ZrSn₂ intermetallic (#70) / r2SCAN+rVV10 / unit cell volume: 540.2 Å³ / number of atoms in the cell: 24 / volume per atom: 22.51 Å³
niobium molybdenum boride (NbMoB₂) (#38) / OFR2 / unit-cell volume: 86.00 Å³ / number of formula units Z: 2